- Hg2Zn5S6Te (R3m): r2SCAN+D3(BJ) unit cell volume (hexagonal axes, Z = 3) 932.2 Å³
- ordered PbHf0.5Ti0.5O3 (I4/mmm): HSE06 unit cell volume 260.6 Å³, number of atoms in the cell 20, volume per atom 13.03 Å³
- SrPbO3 (I4/mcm): LDA unit cell volume 291.6 Å³, number of formula units Z 4, volume per atom 14.58 Å³
- Y2TeS (R-3m): HSE06 unit cell volume (hexagonal axes) 297.0 Å³, number of formula units Z 3, volume per atom 24.75 Å³
- Si3GeO8 (P2): PBEsol unit cell volume 97.05 Å³, number of formula units Z 1, volume per atom 8.087 Å³
- ScTi2Fe3 (P4/mmm): HSE06 unit cell volume 79.67 Å³, number of formula units Z 1, volume per atom 13.28 Å³
- c-HfO2: r2SCAN+rVV10 unit cell volume 126.8 Å³, number of formula units Z 4, volume per atom 10.57 Å³
- Zr2ZnSi (P4/mmm): optPBE-vdW unit cell volume (Z = 1) 73.63 Å³
- 1T-MoS2: r2SCAN+D4 unit cell volume (3 atoms) 53.91 Å³
- ordered W0.5Mo0.5Si2 (C2/m): PBEsol unit cell volume (12 atoms) 159.8 Å³, volume per atom 13.31 Å³
- Sr3CaPt (Cm): r²SCAN unit cell volume (Z = 4) 800.4 Å³
- Ba8Bi3AsBr4 (R-3m): r2SCAN+rVV10 unit cell volume (hexagonal axes, Z = 3) 1985 Å³, volume per atom 41.35 Å³
- PbSiGe2 (C2/m): LDA unit cell volume 392.6 Å³, number of atoms in the cell 16
- Zn4S3Te (R3m): r²SCAN unit cell volume (hexagonal axes) 520.4 Å³, number of formula units Z 3, volume per atom 21.68 Å³
- KNaHfO3 (C2/c): r²SCAN unit cell volume (Z = 4) 382.8 Å³
- Ca2ScNbO6 (P4/mmm): PET-OMat-S (machine-learned potential) unit cell volume (10 atoms) 133.2 Å³
- NbSe (P-6m2): MS-PBEl unit cell volume 35.18 Å³, number of atoms in the cell 2, volume per atom 17.59 Å³
- CeO2 (P42/mnm): PBE+D3(BJ) unit cell volume (Z = 2) 95.27 Å³, volume per atom 15.88 Å³
- NH4LiSeO4 (Pna21): r²SCAN unit cell volume (Z = 4) 464.6 Å³
- CaB2C6 (Fmm2): HSE06 unit cell volume 410.0 Å³, number of formula units Z 4
- LaFe10Ga3C (Fmm2): PBE unit cell volume (Z = 8) 1606 Å³, volume per atom 13.38 Å³
- K6LaSb3 (C2/m): r2SCAN+rVV10 unit cell volume (40 atoms) 1647 Å³
- Cd5S2SeTe2 (R3m): r²SCAN unit cell volume (hexagonal axes) 894.4 Å³, number of formula units Z 3, volume per atom 29.81 Å³
- K2HgSnBr6 (P4/mmm): PBE unit cell volume 375.6 Å³, number of atoms in the cell 10, volume per atom 37.56 Å³
- Zn8N4H3F (C222): PBEsol (remark: doubtful: it relaxed to a cell whose proportions differ from the given one's by over 8%) unit cell volume 330.4 Å³, number of formula units Z 2, volume per atom 10.32 Å³
- La2Y2Ge2O (I4/mmm): r²SCAN unit cell volume (Z = 2) 341.5 Å³, volume per atom 24.39 Å³
- Zr2InB2 (Cmmm): HSE06 unit cell volume 151.9 Å³, number of formula units Z 2, volume per atom 15.19 Å³
- ZrGa2Al3 (P-4m2): r2SCAN+SOC unit cell volume (6 atoms) 108.0 Å³
- Lu6IrTeSe (P-62c): r²SCAN unit cell volume 432.4 Å³, number of atoms in the cell 18, volume per atom 24.02 Å³
- PdAuBi8 (C222): r²SCAN unit cell volume 585.4 Å³, number of formula units Z 2, volume per atom 29.27 Å³
- Ba4Nb12O19 (Cmmm): r²SCAN unit cell volume 935.9 Å³, number of formula units Z 2, volume per atom 13.37 Å³
- SrSbN (P21/m): PET-OMAD-S (machine-learned potential) unit cell volume (Z = 2) 140.1 Å³, volume per atom 23.35 Å³